Simulation summary

Li2H (R-3m) by rev-vdW-DF2 -> unit-cell volume (hexagonal axes, 9 atoms) 103.9 Å³
HfS3 (P2_1/m, monoclinic) by r2SCAN+D3(BJ) -> conventional cell volume 161.8 Å³, number of atoms in the cell 8
NiAgPd2Au2 (P3m1, trigonal) by HSE06 (remark: doubtful) -> unit cell volume (6 atoms) 95.82 Å³
NaLiAl2Se4 (C222_1, orthorhombic) by PET-OMAD-S (machine-learned potential) -> unit cell volume 803.4 Å³, number of formula units Z 4